{"compound": "monoclinic intermetallic Ta2CrMn2Fe", "space_group": "C2/m", "method": "r2SCAN", "remark": "doubtful", "mean distance from the Ta site to its 16 nearest neighbours [Å]": 2.891}